Y₂AsTe (space group R-3m, No. 166) was studied in r2SCAN+rVV10, where its cell volume (hexagonal axes) equals 319.8 Å³, its number of formula units Z equals 3 and its volume per atom equals 26.65 Å³.

Within EAM (force field), Au₃Cu₂ (space group R-3m, No. 166) is found to have a cell volume (hexagonal axes, Z = 3) of 228.7 Å³.

Within PBEsol, In₃AsSb₂ (space group I-4m2, No. 119) is found to have a cell volume (Z = 2) of 389.4 Å³.

CaV2O6 (space group C2/m) was studied in vdW-DF2, where its cell volume (18 atoms) equals 270.4 Å³.